DFT results

Crystal; Space group; Theory; Remark; Result
TiHf2Se6; C2/m; r2SCAN+rVV10; -; "unit cell volume 447.6 Å³; number of atoms in the cell 18"
In4Se3S2; C2/m; r²SCAN; -; unit cell volume (18 atoms) 447.0 Å³
BeHgMgS3; Imm2; LDA; -; unit cell volume (Z = 2) 237.6 Å³
Mg3SeTe2; Immm; PET-OMat-S (machine-learned potential); -; unit cell volume (Z = 2) 296.9 Å³
BiSb3SeTe5; Cm; PBE+D3(BJ); -; "unit cell volume 622.2 Å³; number of formula units Z 2"
Sn2ReS2Se4; P3m1; rev-vdW-DF2; -; unit cell volume (Z = 1) 207.6 Å³
Hf2CSi; R-3m; optB88-vdW; -; "unit cell volume (hexagonal axes) 187.7 Å³; number of atoms in the cell 12"
Ge2VSbTe5; P3m1; rev-vdW-DF2; -; unit cell volume (Z = 1) 249.9 Å³
ScGa3S6; R-3; r²SCAN; -; unit cell volume (hexagonal axes, 30 atoms) 583.5 Å³
TlOCl; Pmmn; PET-OMat-S+D3(BJ) (machine-learned potential); -; unit cell volume (6 atoms) 128.4 Å³
Ni2BiTe3; P-3m1; r2SCAN+rVV10; -; "unit cell volume 277.1 Å³; number of formula units Z 2; volume per atom 23.09 Å³"
CuPdRhZr; Pmmm; vdW-DF3-opt1; -; "unit cell volume 59.56 Å³; number of formula units Z 1; volume per atom 14.89 Å³"
Sn2Ru3Fe; P-3m1; PBE; -; "unit cell volume 94.08 Å³; number of atoms in the cell 6"
Cu2NiLa; R3m; r²SCAN; -; "unit cell volume (hexagonal axes) 215.2 Å³; number of formula units Z 3"
IrNiRhAl4; Amm2; PBEsol; -; "unit cell volume 198.6 Å³; number of atoms in the cell 14"
SrLaPrCo2ThO8; P4bm; HSE06; -; unit cell volume (Z = 2) 396.2 Å³
Cd3Zn3C2Se2; Cmm2; PET-MAD-S 1.6 (machine-learned potential); -; "unit cell volume 372.0 Å³; number of atoms in the cell 20"
FeGaSn; F-43m; HSEsol; "not the ground state; doubtful"; "unit cell volume 198.4 Å³; number of formula units Z 4"
Cs2ZnGe3Te8; P212121; MS2; -; "unit cell volume 2080 Å³; number of atoms in the cell 56"
MoSi2-type Ti2Pd; I4/mmm; LDA; -; "unit cell volume 90.43 Å³; number of formula units Z 2"
delafossite AlAgO2; R-3m; PBE; -; "unit cell volume (hexagonal axes) 137.0 Å³; number of atoms in the cell 12; volume per atom 11.42 Å³"
Pb2NbZrO6; Fm-3m; PBE; -; "unit cell volume (Z = 4) 566.6 Å³; volume per atom 14.17 Å³"
AlMg2N2; P-3m1; r2SCAN+rVV10; -; "unit cell volume 60.25 Å³; number of atoms in the cell 5; volume per atom 12.05 Å³"
PtNbHfSe6; P3m1; rVV10; -; "unit cell volume 214.2 Å³; number of formula units Z 1; volume per atom 23.80 Å³"